Simulation summary

AlSbSe₄ in #10 by r²SCAN+D3(BJ) -> cell volume V 145.9 Å³, number of atoms in the cell 6
Pd₃Cu intermetallic in #139 by DFT (PBEsol) -> cell volume V (Z = 2) 111.2 Å³
SrPbRu₂O₆ (strontium lead ruthenium oxide) in #123 by DFT (PBE) -> cell volume V 126.0 Å³, number of formula units Z 1
W2Be2C3 in P63/mmc by HSE06 hybrid DFT -> cell volume V 120.7 Å³, number of atoms in the cell 14
Ti₃Pb intermetallic in #63 by r2SCAN meta-GGA -> cell volume V 294.1 Å³, number of formula units Z 4
Hf6Ta2Si2GeC in C2 by DFT (PBEsol) -> cell volume V (24 atoms) 401.4 Å³
X1-La₂SiO₅ by PBE0 -> cell volume V (Z = 4) 470.4 Å³, volume per atom 14.70 Å³
NaLaZr₂O₆ (sodium lanthanum zirconium oxide) in #44 by r2SCAN meta-GGA -> cell volume V (20 atoms) 270.4 Å³